Simulation summary

Within AM05, Ti (titanium) (Pm-3n, No. 223) is found to have a total magnetic moment per atom of 0.53 μ_B/atom. La2MnIr3Sb4 (P-4m2, No. 115) was studied in r2SCAN, where its total magnetic moment per atom equals 0.40 μ_B/atom. Experimentally, Fe3Co (phase not stated) has a saturation moment per atom of 2.5 μB (approximate peak value of Fe-Co alloys near this composition). Within GAM, D03-ordered Fe3Co is found to have a total magnetic moment per atom of 2.45 μ_B/atom. W4Mn (I4/m, No. 87) was studied in HISS, where its total magnetic moment per atom equals 0.57 μ_B/atom.